DFT-PBEsol run on rhombohedral CdPtSr2 (R3m, No. 160) finished: unit cell volume (hexagonal axes, Z = 3) = 417.2 Å³, volume per atom = 34.76 Å³
PET-OMat-S (machine-learned potential) run on rhombohedral Ag (silver) (R-3m, No. 166) finished: volume of the conventional unit cell (hexagonal axes, 9 atoms) = 160.4 Å³, volume per atom = 17.82 Å³
PET-MAD-S 1.6 (machine-learned potential) run on rhombohedral ZnRh3La2 (R-3m, No. 166) finished: unit cell volume (hexagonal axes, 18 atoms) = 340.4 Å³
AM05 run on monoclinic LuYLi2SeS3 (Pm, No. 6) finished: unit cell volume (8 atoms) = 160.8 Å³
DFT-PBEsol run on orthorhombic CuLi4AsBrCl (Imm2, No. 44) finished: cell volume V = 344.2 Å³, number of atoms in the cell = 16
DFT-r2SCAN run on trigonal InLaGeN2O2 (P3m1, No. 156) finished: unit cell volume (Z = 1) = 114.0 Å³
DFT-r2SCAN run on orthorhombic Ru2Tb5Te2 (Cmcm, No. 63) finished: unit cell volume = 937.4 Å³, number of atoms in the cell = 36
DFT-r2SCAN run on trigonal Ga2Hf2N (P-3m1, No. 164) finished: unit cell volume = 77.85 Å³, number of formula units Z = 1, volume per atom = 15.57 Å³
r2SCAN+U run on monoclinic U2LaO6 (P2_1, No. 4) finished: unit-cell volume = 251.8 Å³, number of atoms in the cell = 18
DFT-HSE06 run on WAlO4 (C2/m) finished: volume of the conventional unit cell = 236.9 Å³, number of atoms in the cell = 24
AM05 run on orthorhombic SnAg2CaS4 (I222, No. 23) finished: cell volume (Z = 2) = 367.6 Å³
PET-MAD-S 1.6 (machine-learned potential) run on Li2AuSn (F-43m) finished: cell volume = 271.9 Å³, number of formula units Z = 4
r2SCAN+U run on Cu2NiO3 (Pmmn) finished: unit cell volume = 117.5 Å³, number of atoms in the cell = 12
DFT-PBE run on tetragonal Mn3Co4Fe7 (P4/mmm, No. 123) finished: unit-cell volume (Z = 1) = 159.8 Å³
MACE-MPA-0 (machine-learned potential) run on HgAlSe (P-6m2) finished: unit cell volume = 184.1 Å³, number of formula units Z = 2
DFT-r2SCAN run on tetragonal Cd4Mg2YLa (P4/mmm, No. 123) finished: unit cell volume = 194.3 Å³, number of atoms in the cell = 8, volume per atom = 24.29 Å³